Calculated properties

formula & symmetry & method & result \\
\hline
wollastonite-type CaGeO$_{3}$ & - & r2SCAN & VB1–VB2 splitting at the VBM 0.10 eV; minimum CB to CB+1 separation ΔE$_{min}$ around the CBM 1.48 eV; smallest energy separation to the next band among states near the valence band maximum 0.03 eV; magnitude of the exchange splitting of the conduction band edge 0.00 eV; energy separation between the VBM and the opposite-spin valence band edge 0.00 eV \\
ScOCl & Pmmn & r²SCAN+rVV10 & VB1–VB2 splitting at the VBM 0.12 eV; minimum CB to CB+1 separation ΔE$_{min}$ around the CBM 0.00 eV; smallest energy separation to the next band among states near the valence band maximum 0.00 eV; electron effective mass along the lightest in-plane direction 0.86 m_e; in-plane m*$_{e}$,max/m*$_{e}$,min 3.7 \\
BaHfN2 & P4/nmm & r2SCAN & VB1–VB2 splitting at the VBM 0.00 eV; minimum same-k energy spacing from the lowest conduction band to the next near the conduction band minimum 0.10 eV; smallest energy separation to the next band among states near the valence band maximum 0.00 eV; magnitude of the exchange splitting of the conduction band edge 0.00 eV; energy separation between the VBM and the opposite-spin valence band edge 0.00 eV \\
Cd$_{5}$Zr$_{2}$S$_{4}$Cl$_{10}$ & P$\bar{3}$m1 & a calculation of effective masses (r²SCAN on HSE06+D3's structure, without spin-orbit coupling) & VB1–VB2 splitting at the VBM 0.00 eV; minimum CB to CB+1 separation ΔE$_{min}$ around the CBM 0.00 eV; smallest energy separation to the next band among states near the valence band maximum 0.00 eV; magnitude of the exchange splitting of the conduction band edge 0.00 eV; energy separation between the VBM and the opposite-spin valence band edge 0.00 eV \\
Cd2P2Se6 & R-3 & r²SCAN+rVV10 & VB1–VB2 splitting at the VBM 0.61 eV; minimum CB to CB+1 separation ΔE$_{min}$ around the CBM 0.80 eV; smallest energy separation to the next band among states near the valence band maximum 0.25 eV; mean valence-band hole mass parallel to the layers 0.62 m_e \\
CaSi$_{2}$H$_{4}$I$_{2}$ & Fmm2 & r2SCAN & VB1–VB2 splitting at the VBM 0.50 eV; minimum CB to CB+1 separation ΔE$_{min}$ around the CBM 0.17 eV; smallest energy separation to the next band among states near the valence band maximum 0.40 eV; average in-plane hole effective mass (r2SCAN) 0.36 m_e \\
AlGe$_{2}$Se & P$\bar{3}$m1 & r2SCAN & VB1–VB2 splitting at the VBM 0.00 eV; minimum CB to CB+1 separation ΔE$_{min}$ around the CBM 0.57 eV; smallest energy separation to the next band among states near the valence band maximum 0.00 eV; average in-plane electron effective mass (r2SCAN) 0.44 m_e \\
Sr$_{4}$SnS$_{5}$ & I4/mmm & a calculation of effective masses (r²SCAN on HSE06's structure, without spin-orbit coupling) & VB1–VB2 splitting at the VBM 2.17 eV; minimum CB to CB+1 separation ΔE$_{min}$ around the CBM 0.91 eV; smallest energy separation to the next band among states near the valence band maximum 2.07 eV; larger of mean m$_{e}$* and mean m$_{h}$* at the r²SCAN level 0.21 m_e \\
GaSbCl & P-3m1 & r²SCAN+rVV10 & VB1–VB2 splitting at the VBM 0.00 eV; minimum CB to CB+1 separation ΔE$_{min}$ around the CBM 0.37 eV; smallest energy separation to the next band among states near the valence band maximum 0.00 eV; electron effective mass averaged in the layer plane 0.09 m_e \\